DFT (r2SCAN) run on WRhIr2 intermetallic (Ama2, orthorhombic) finished: resistivity times mean free path along worst axis = 12.4 ×10⁻¹⁶ Ω m²
DFT (r2SCAN) run on Ag2AuGa intermetallic (P4/mmm, tetragonal) finished: resistivity times mean free path along worst axis = 9.98 ×10⁻¹⁶ Ω m²
DFT (r2SCAN) run on ScAl2Sn intermetallic (I4/mmm, tetragonal) finished: resistivity times mean free path along worst axis = 15.2 ×10⁻¹⁶ Ω m²
DFT (r2SCAN) run on MgRh3In2 intermetallic (P4/mmm, tetragonal) finished: resistivity times mean free path along worst axis = 23.8 ×10⁻¹⁶ Ω m²
DFT (r2SCAN) run on scandium palladium germanide Sc4PdGe3 (Pmm2, orthorhombic) finished: resistivity times mean free path along worst axis = 42.8 ×10⁻¹⁶ Ω m²
DFT (r2SCAN) run on scandium zinc sulfide Sc2ZnS (Cmcm, orthorhombic) finished: resistivity times mean free path along worst axis = 23.8 ×10⁻¹⁶ Ω m²
DFT (r2SCAN) run on ZrNi3Zn9 intermetallic (C2/m, monoclinic) finished: resistivity times mean free path along worst axis = 18.8 ×10⁻¹⁶ Ω m²
DFT (r2SCAN) run on Ti6AlBi2 intermetallic (P-62m, hexagonal) finished: resistivity times mean free path along worst axis = 221 ×10⁻¹⁶ Ω m²
DFT (r2SCAN) run on Pt2Au3Zn4 intermetallic (C2/m, monoclinic) finished: resistivity times mean free path along worst axis = 15.2 ×10⁻¹⁶ Ω m²
DFT (r2SCAN) run on ScHfFeCu intermetallic (P4mm, tetragonal) finished: resistivity times mean free path along worst axis = 10.4 ×10⁻¹⁶ Ω m², spin polarisation of current = 34 %
DFT (r2SCAN) run on hafnium ruthenium aluminum germanide Hf3RuAl3Ge2 (P-62m, hexagonal) finished: resistivity times mean free path along worst axis = 24.5 ×10⁻¹⁶ Ω m², spin polarisation of current = -5 %
DFT (r2SCAN) run on Sc2ZrNi9 (P63/mmc) finished: resistivity times mean free path along worst axis = 15.1 ×10⁻¹⁶ Ω m², spin polarisation of current = -6 %
DFT (r2SCAN) run on Nb2Se2S (P21/m, monoclinic) finished: resistivity times mean free path along worst axis = 113 ×10⁻¹⁶ Ω m²
DFT (r2SCAN) run on FePd4Cu3 intermetallic (P4/mmm, tetragonal) finished: resistivity times mean free path along worst axis = 20.7 ×10⁻¹⁶ Ω m², spin polarisation of current = 65 %
DFT (r2SCAN) run on YbAuSn (Imm2) finished: resistivity times mean free path along worst axis = 52.7 ×10⁻¹⁶ Ω m²
DFT (r2SCAN) run on sodium silver rhodium chloride NaAgRhCl6 (P-31c, trigonal) finished: resistivity times mean free path along worst axis = 108 ×10⁻¹⁶ Ω m², spin polarisation of current = -99 %